We ran DFT-PBEsol on Cd3ZnTe2Se2 [Pm, monoclinic] and found that its unit cell volume is 236.9 Å³ and its number of formula units Z is 1.